{"compound": "InPd6Sb", "space_group": "#139", "method": "r²SCAN", "unit cell volume [Å³]": 261.0, "number of atoms in the cell": 16, "volume per atom [Å³]": 16.31}
{"compound": "Ir2TiHfY4Si4", "space_group": "#121", "method": "SevenNet-0 (machine-learned potential)", "volume of the conventional unit cell [Å³]": 477.7, "number of formula units Z": 2}
{"compound": "PuMn2CaO6", "space_group": "#146", "method": "r2SCAN+U", "unit cell volume (hexagonal axes) [Å³]": 337.8, "number of atoms in the cell": 30}
{"compound": "Ag2SrGeSi", "space_group": "#42", "method": "HSE06", "cell volume [Å³]": 420.0, "number of formula units Z": 4}
{"compound": "ZnAlPO", "space_group": "Pca21", "method": "SevenNet-l3i5 (machine-learned potential)", "unit cell volume [Å³]": 251.2, "number of atoms in the cell": 16}
{"compound": "Pb2ZrTiO6 (PZT 50/50)", "space_group": "#25", "method": "BLYP", "remark": "doubtful: it relaxed to a cell whose proportions differ from the given one's by over 8%", "unit cell volume [Å³]": 155.5, "number of atoms in the cell": 10}
{"compound": "Sn3Sc5", "space_group": "#193", "method": "r²SCAN", "unit cell volume [Å³]": 374.6, "number of atoms in the cell": 16}
{"compound": "Ca2SnTe3", "space_group": "P-3m1", "method": "PBEsol", "volume of the unit cell [Å³]": 188.7, "number of formula units Z": 1}
{"compound": "Bi2Ba3", "space_group": "#164", "method": "SevenNet-0 (machine-learned potential)", "unit-cell volume [Å³]": 241.0, "number of atoms in the cell": 5}
{"compound": "Pb3CdS3Se", "space_group": "#160", "method": "SevenNet-0 (machine-learned potential)", "unit cell volume (hexagonal axes) [Å³]": 807.9, "number of atoms in the cell": 24}
{"compound": "ZnMoO4 (zinc molybdate)", "space_group": "#14", "method": "HSE06", "volume of the conventional unit cell (24 atoms) [Å³]": 628.2}
{"compound": "BeMgK2F6", "space_group": "#225", "method": "r²SCAN", "unit cell volume [Å³]": 446.0, "number of formula units Z": 4, "volume per atom [Å³]": 11.15}
{"compound": "GaSb (gallium antimonide)", "method": "HSE06", "unit cell volume (Z = 4) [Å³]": 231.0}
{"compound": "WRuN2", "space_group": "#194", "method": "r2SCAN+rVV10", "unit cell volume (Z = 2) [Å³]": 79.92}
{"compound": "Ti3HfC2Se2", "space_group": "#156", "method": "r²SCAN", "unit cell volume [Å³]": 112.6, "number of formula units Z": 1}
{"compound": "RuFeCr2V12", "space_group": "#139", "method": "WC", "unit-cell volume (Z = 2) [Å³]": 398.1}
{"compound": "Sn3ZrSi4S2O14", "space_group": "#6", "method": "MACE-MPA-0 (machine-learned potential)", "cell volume V [Å³]": 318.8, "number of formula units Z": 1, "volume per atom [Å³]": 13.29}
{"compound": "wurtzite cadmium telluride", "method": "Stillinger-Weber (force field)", "volume of the conventional unit cell (4 atoms) [Å³]": 137.7}
{"compound": "NiSi (nickel monosilicide)", "space_group": "#194", "method": "PBEsol", "unit cell volume (4 atoms) [Å³]": 59.81, "volume per atom [Å³]": 14.95}
{"compound": "YSi2Ge2", "space_group": "#164", "method": "vdW-DF2", "conventional cell volume (5 atoms) [Å³]": 114.2}
{"compound": "Ba2LiNaP2", "space_group": "#72", "method": "HSEsol", "conventional cell volume [Å³]": 618.5, "number of formula units Z": 4}
{"compound": "Ga4PBi2Sb", "space_group": "#121", "method": "PBEsol", "volume of the unit cell (16 atoms) [Å³]": 440.7}
{"compound": "Na3Mo4O12", "space_group": "R-3", "method": "r2SCAN+U", "unit-cell volume (hexagonal axes, 114 atoms) [Å³]": 1635, "volume per atom [Å³]": 14.34}
{"compound": "CsPbI3 (cesium lead iodide)", "space_group": "#140", "method": "SG4", "unit cell volume (20 atoms) [Å³]": 953.2, "volume per atom [Å³]": 47.66}